First-principles data

MnLuSi₃ (space group P6₃/mmc) by DFT (PBE) (remark: another spin order may be lower) => magnetic moment 1.04 μB/formula unit
CrTa₂ZrC₄ (space group R3m) by r2SCAN meta-GGA (remark: another spin order may be lower) => total magnetic moment per formula unit 2.34 Bohr magnetons